Computed values

Calculations on RuCo5Cu2 (P-6m2) (+3.38% shear strain between [11-20] and [0001]) with DFT-PBEsol yield a near-Fermi-level density of states (DOS, window half-width ≈ 0.2 eV) of 0.952 states/eV per atom, a spin polarization near the Fermi level of -39.56 %, a largest atomic spin magnetic moment of 1.620 μ_B, a ΔE vs. the undeformed cell of 2.954 meV atom⁻¹ and a shear component of the stress tensor of 2.424 GPa. Calculations on ordered Ta₀.₅Nb₀.₅W (F4̄3m) with LAK yield a near-Fermi-level density of states (DOS, window half-width ≈ 0.2 eV) of 0.768 states/eV per atom. With WC, we obtain for MnFe7 (Fm-3m) a near-Fermi-level density of states (DOS, window half-width ≈ 0.2 eV) of 1.112 states/eV per atom, a spin polarization near the Fermi level of -59.04 % and a largest atomic spin magnetic moment of 3.067 μ_B. With v2-sregTM, we obtain for Ag₅Li₃ (P4/mmm) (+1% biaxial strain in the (110) plane, other dimensions held) a near-Fermi-level density of states (DOS, window half-width ≈ 0.2 eV) of 0.348 states/eV per atom.